DFT results

Formula	Symmetry	Method	Remark	Total magnetic moment per formula unit [μB]
RbAgBr₂	Cmcm	r²SCAN+rVV10	-	0.00
FeTaMoO₆	P4₂nm	r²SCAN+U	-	0.00
KSnO2F	P4/mmm	r²SCAN	-	0.00
Cu3Au-type Mn₃Ge	-	HSE	other calculations of this phase find no net moment	12.84
CoCu₂Al₂	R3m	MS2	another spin order may be lower	1.42
NaCr₅S₈	Cm	r²SCAN	-	0.00
AgNb2Se4	P3m1	r²SCAN+rVV10	-	0.00
NaCuZrSe3	Pnma	r²SCAN	-	0.00
La₂HgO₄	P3̄m1	r²SCAN	-	0.00
Sr₄NdMn₅O₁₅	C2/m	r²SCAN	4f moments left out	0.00
BaSr₃Ir₂O₉	P3̄m1	GGA-PBEsol	another spin order may be lower	3.96
Tl2Hg3S4	C2/c	r²SCAN+rVV10	-	0.00
Sc₂TeS₂	Immm	r²SCAN	-	0.00
AuCd-type MoPt	-	revTPSS	-	0.00
Sc9B	R-3m	r²SCAN	the magnetic order is undecided	5.32
Ca2CuZn2As3	P63/mmc	HSE	-	0.00